Compound	Functional	Result
Fd-3m C(100) on P213 ZrOS(100)	r²SCAN+rVV10	closest atomic contact across the interface 1.41 Å
Cmcm ScGe(010) on I4mm BaSrTi2O6(110) [perovskite (100)]	r²SCAN+rVV10	closest atomic contact across the interface 2.15 Å; interface dipole (ID) -1.12 eV
Fm-3m NbN(100) on Fm-3m HfO2(111)	r²SCAN+rVV10	closest atomic contact across the interface 2.11 Å; interface dipole (ID) 0.0189 eV
orthorhombic RuB2(110)/rhombohedral PrAlO3(01-12) interface	r²SCAN+rVV10	closest atomic contact across the interface 1.38 Å
rhombohedral LaAlO3(01-12)/rhombohedral RbLaO2(10-14) interface	r²SCAN+rVV10	closest atomic contact across the interface 2.31 Å
trigonal Sb2Te(0001)/orthorhombic Sr3GeO(010) interface	r²SCAN+rVV10	closest atomic contact across the interface 3.25 Å; interface dipole (ID) 1.55 eV
P6/mmm VB2(10-11) on I41/amd TiO2(101)	r²SCAN+rVV10	closest atomic contact across the interface 1.41 Å; interface dipole (ID) -0.355 eV
cubic AlP(100)/defect chalcopyrite ZnAl2Se4(100) interface	r²SCAN+rVV10	closest atomic contact across the interface 2.28 Å
hexagonal Hf5Si3(10-10)/orthorhombic PdS2(001) interface	r²SCAN+rVV10	closest atomic contact across the interface 2.27 Å; interface dipole (ID) -1.23 eV
P213 PdGa(100) on Fm-3m PbS(100)	r²SCAN+rVV10	closest atomic contact across the interface 2.53 Å
orthorhombic YGe3(001)/cubic BeS(111)A interface, fit 3	r²SCAN+rVV10	closest atomic contact across the interface 2.31 Å
δ-Ni2Si(001)/TiO2(100) (P4_2/mnm) interface	r²SCAN+rVV10	closest atomic contact across the interface 1.67 Å; interface dipole (ID) -0.48 eV
I41/amd Sn(110) on P4/nmm Bi2OS2(001)	r²SCAN+rVV10	closest atomic contact across the interface 3.57 Å
Pnma Nb2C(201) on Fm-3m Ar(111)	r²SCAN+rVV10	closest atomic contact across the interface 2.87 Å; interface dipole (ID) 0.851 eV
orthorhombic NiSi(001)/InSe(0001) (P-6m2) interface	r²SCAN+rVV10	closest atomic contact across the interface 2.49 Å; interface dipole (ID) 0.00 eV
P3221 SiO2(10-10) on 4H SiC(11-20)	r²SCAN+rVV10	closest atomic contact across the interface 1.65 Å
rutile IrO2(100)/tetragonal InGaP2(112) [zincblende (110)] interface	r²SCAN+rVV10	closest atomic contact across the interface 1.65 Å; interface dipole (ID) 1.04 eV
I4/mmm WSi2(001) on I4/mmm Ba4Sb2O(001)	r²SCAN+rVV10	closest atomic contact across the interface 2.88 Å; interface dipole (ID) 1.74 eV
P63/mmc Ho(10-10) on P63/mmc Al5C3N(0001)	r²SCAN+rVV10	closest atomic contact across the interface 2.52 Å; interface dipole (ID) 0.584 eV
cubic MgSe(100)/cubic Si(111) interface, fit 3	r²SCAN+rVV10	closest atomic contact across the interface 2.44 Å
orthorhombic SrNbO3(100)/rhombohedral RbLaSe2(10-14) interface	r²SCAN+rVV10	closest atomic contact across the interface 2.32 Å; interface dipole (ID) 1.45 eV
cubic ZrC(100)/orthorhombic BaB2Se6(001) interface	r²SCAN+rVV10	closest atomic contact across the interface 2.81 Å; interface dipole (ID) -0.14 eV
tetragonal BaSrTi2O6(110) [perovskite (100)]/cubic C(100) interface	r²SCAN+rVV10	closest atomic contact across the interface 1.41 Å
hexagonal TiB2(10-12)/cubic CrN(100) interface	r²SCAN+rVV10	closest atomic contact across the interface 1.61 Å; interface dipole (ID) -0.17 eV